Computed values

SrB2S4 (P21/c, monoclinic), S interstitial; r²SCAN with HSE06 band edges (remark: further charges may be stable); trap level E_t − E_v (+2/0): 0.06 eV; trap depth E_c − E_t (+2/0): 3.77 eV; trap level E_t − E_v (0/−2): 2.99 eV; trap depth E_c − E_t (0/−2): 0.84 eV
a-Ge30S49Sb21; r²SCAN+rVV10 (remark: a learned potential made the glass); clamped-ion relative permittivity: 10.2; static dielectric constant: 22.8
russellite WBi2O6; r2SCAN (remark: signs depend on the cell's orientation); electronic part of the linear electro-optic coefficient r13: -0.75 pm/V; electronic part of the linear electro-optic coefficient r51: -0.78 pm/V; electronic part of the linear electro-optic coefficient r33: -1.08 pm/V; electronic part of the linear electro-optic coefficient r42: -0.53 pm/V; electronic part of the linear electro-optic coefficient r23: -0.51 pm/V
Pt4Cd3Al (I4/mmm); PBEsol; cell volume per atom: 16.1 Å³/atom
BaMgAu2Ga (I-4m2); r2SCAN; R(450 nm): 49 %; R(550 nm): 64 %; R(633 nm): 69 %; R(650 nm): 70 %
In3SbTe3 (I4132, cubic); r²SCAN+rVV10; cell volume per atom: 30.9 Å³/atom
rutile SnO2, Si interstitial; r²SCAN with HSE06 band edges (remark: further charges may be stable); number of unpaired electrons in the +4 charge state: 0.00; number of unpaired electrons in the +3 charge state: 1
amorphous SiO2/largely crystalline HfO2 with a mixed oxide layer of 75% Nd and 25% Sm; r2SCAN (remark: a learned potential made the glass); threshold-voltage change (ΔV_TH): -0.480 V; additional thickness: 2.746 angstrom; formation energy per cation from the crystalline oxide: -0.356 eV
Bi14O20(SO4) (Cm); r2SCAN (remark: has imaginary modes); electronic contribution to the dielectric constant: 5.03; index of refraction: 2.24; Δn: 0.031; normal-incidence reflectivity from ε_∞: 0.147; clamped-ion polarisability: 89.7 Å³ per formula unit; highest infrared-active longitudinal optical mode frequency: 1116 cm^-1
Pr2BiN (P4/nmm); r²SCAN + SOC (remark: The undoped crystal's own electrons and holes change the coefficient by 10 μV/K or more up to 10²⁰ per cm³ at 300 K, up to 10²¹ at 600 K and up to 10²¹ at 900 K, and the second set's often at heavier doping and lower temperature too. Those values, of which some even have their sign reversed, hang on the overlap, and on giving electrons and holes the same relaxation time. r2SCAN can close a real gap. In the DFT code and without spin-orbit coupling, HSE06 gives these bands no gap); σ_aa/τ at zero doping and T = 300 K: 27 ×10¹⁸ per Ω m s; σ_aa/τ at zero doping and T = 600 K: 28 ×10¹⁸ per Ω m s; σ_aa/τ at zero doping and T = 900 K: 33 ×10¹⁸ per Ω m s; intrinsic σ/τ along c at 300 K: 26 ×10¹⁸ per Ω m s; intrinsic σ/τ along c at 600 K: 30 ×10¹⁸ per Ω m s; intrinsic σ/τ along c at 900 K: 35 ×10¹⁸ per Ω m s
TlFeS2O8 (R-3, rhombohedral); r²SCAN+U; ΔE_hull: 0.0 meV per atom; D_calc: 4.47 g cm⁻³; formation energy per atom including spin-orbit coupling: -1.576 eV/atom
Fe2Rh7Pt2 (P-1); r2SCAN; average Bader charge of Fe: 0.80 e; average Bader charge of Rh: -0.10 e; average Bader charge of Pt: -0.46 e
Pd2FeMn (P4/mmm, tetragonal), double counting: fixed, bands: pbesol, kelvin: 600; PBEsol+DMFT at 600 K with a fixed double counting; DMFT magnetic-ion character of the band-edge states (lesser of the two edge values, 0 if there is no gap or a broad band defines it): 0.00 %; DMFT average long-lived local moment per Mn atom: 3.92 μB
film of Ba2ZnN2(001) on Sb2S3(100); r²SCAN+rVV10 with HSE06 band edges; valence-band offset (Ba2ZnN2 minus Sb2S3): 1.14 eV; conduction-band offset (Ba2ZnN2 minus Sb2S3): 0.54 eV
Pt8Rh2Mg (C2/m, monoclinic); r2SCAN; average Bader charge of Mg: 1.66 e; average Bader charge of Rh: 0.23 e; average Bader charge of Pt: -0.27 e
bcc Ca, Ca vacancy (V_Ca) diffusion, path: the easiest; r²SCAN on a learned potential's paths; migration energy ΔE_m: 0.16 eV